First-principles data

MACE-MPA-0 (machine-learned potential) gives GeSn4S5 (#166) a lowest ω_opt(Γ) (< 0 if imaginary) of -57.31 1/cm.
r²SCAN with HSE06 band edges predicts that a native oxygen interstitial (O_i) in inverse spinel magnesium gallate (#91) (remark: further charges may be stable) has a zero-phonon transition energy for electron capture by the q = +1 defect of 3.30 eV, a lattice relaxation energy for electron capture by the +1 charge state of 1.44 eV, a mean phonon energy of the q → q − 1 electron-capture transition with q = +1 of 75 meV, a S (Huang–Rhys, lower bound) for e⁻ capture at q = +1 of 19.4, a classical barrier for nonradiative electron capture in the +1 charge state of 0.59 eV and an emission maximum assuming radiative electron capture by a center of charge +1 of 1.85 eV.
r2SCAN gives Ce3Si2 (#127) a total magnetic moment per atom of 0.21 μB/atom.
r2SCAN predicts that the Ni8Ga2Sb (001) surface (#12) (10.9 Å film) has a calculated bandgap of 0.00 eV.